Computed values

Calculations on a N-on-O antisite defect in Sr₂PO₃N (space group Pnma) (Wyckoff position 8d at (0.23, 0.53, 0.33), chemical potential limit that minimizes the defect formation energy) with r2SCAN with HSE06 band edges yield a formation energy with Fermi level at valence band top (charge -1) of 2.78 eV.
With r2SCAN with HSE06 band edges, we obtain for a Zn-on-S antisite defect in ZnS (zinc sulfide) (space group P3m1) (Wyckoff position 1b at (1/3, 2/3, 0.84), growth conditions that minimize the defect formation energy) a formation energy with Fermi level at valence band top (charge +2) of -0.56 eV, a formation energy with Fermi level at valence band top (charge +1) of 1.15 eV, a formation energy with Fermi level at valence band top (charge 0) of 3.06 eV, a formation energy with Fermi level at valence band top (charge -1) of 5.88 eV and a formation energy with Fermi level at valence band top (charge -2) of 9.31 eV.
With r2SCAN with HSE06 band edges, we obtain for Sb substituting for Sn in tetragonal strontium stannate (in the growth limit that most favours this defect) a formation energy with Fermi level at valence band top (charge +1) of -2.98 eV and a formation energy with Fermi level at valence band top (charge 0) of 0.48 eV.
Calculations on a Ga-on-Nd antisite defect in BaNdGaO₄ (space group P2₁2₁2₁) (in the growth limit that most favours this defect) with r2SCAN with HSE06 band edges yield a formation energy with Fermi level at valence band top (charge 0) of 2.64 eV, a formation energy with Fermi level at valence band top (charge -1) of 6.33 eV and a formation energy with Fermi level at valence band top (charge -2) of 9.99 eV.
With r2SCAN with HSE06 band edges, we obtain for a vacant Se site in ordered Mg₀.₁₂₅Zn₀.₈₇₅Se (space group F4̄3m) (at (0.63, 0.63, 0.63), Wyckoff 16e, for the growth condition that minimizes the defect's E_f) (remark: further charges may be stable) a formation energy with Fermi level at valence band top (charge +2) of -0.76 eV, a formation energy with Fermi level at valence band top (charge +1) of 1.21 eV and a formation energy with Fermi level at valence band top (charge 0) of 2.33 eV.
With r2SCAN+rVV10 with HSE06 band edges, we obtain for N substituting for Se in GeSeS (space group P2₁/c) (in the growth limit that most favours this defect) a formation energy with Fermi level at valence band top (charge +1) of 4.29 eV, a formation energy with Fermi level at valence band top (charge 0) of 3.37 eV and a formation energy with Fermi level at valence band top (charge -1) of 4.45 eV.
With r2SCAN with HSE06 band edges, we obtain for Cl substituting for O in wollastonite-type calcium metagermanate (Wyckoff 2i, x = 0.23, y = 0.64, z = 0.54, growth conditions giving the defect its lowest formation energy) a formation energy with Fermi level at valence band top (charge +1) of -1.71 eV, a formation energy with Fermi level at valence band top (charge 0) of 2.08 eV and a formation energy with Fermi level at valence band top (charge -1) of 5.55 eV.
With r2SCAN with HSE06 band edges, we obtain for Al substituting for Sn in Ba₂TiSnO₆ (space group Fm3̄m) (in the growth limit that most favours this defect) (remark: further charges may be stable) a formation energy with Fermi level at valence band top (charge +1) of 0.76 eV and a formation energy with Fermi level at valence band top (charge -1) of 2.51 eV.
Calculations on H at an interstitial site in Sr₂BiV₃O₁₁ (space group P1̄) (in the growth limit that most favours this defect) with r2SCAN with HSE06 band edges yield a formation energy with Fermi level at valence band top (charge +1) of -1.61 eV, a formation energy with Fermi level at valence band top (charge 0) of 1.20 eV, a formation energy with Fermi level at valence band top (charge -1) of 5.03 eV and a formation energy with Fermi level at valence band top (charge -2) of 9.13 eV.
With r2SCAN with HSE06 band edges, we obtain for a vacant Ba site in BaZn₃Sn₄O₁₂ (space group Im3̄) (in the growth limit that most favours this defect) (remark: further charges may be stable) a formation energy with Fermi level at valence band top (charge +2) of 2.59 eV, a formation energy with Fermi level at valence band top (charge 0) of 3.66 eV, a formation energy with Fermi level at valence band top (charge -1) of 4.12 eV and a formation energy with Fermi level at valence band top (charge -2) of 5.09 eV.
With r2SCAN with HSE06 band edges, we obtain for Si substituting for Al in ordered Sc₀.₂₅Al₀.₇₅N (space group Cm) (2a site at x = 0.49, y = 0, z = 0.49, growth conditions giving the lowest defect formation energy) (remark: further charges may be stable) a formation energy with Fermi level at valence band top (charge +1) of -3.16 eV and a formation energy with Fermi level at valence band top (charge -1) of 6.63 eV.
With r2SCAN with HSE06 band edges, we obtain for H at an interstitial site in chalcopyrite BeGeP₂ (in the growth limit that most favours this defect) a formation energy with Fermi level at valence band top (charge +1) of 1.12 eV, a formation energy with Fermi level at valence band top (charge 0) of 2.55 eV and a formation energy with Fermi level at valence band top (charge -1) of 3.67 eV.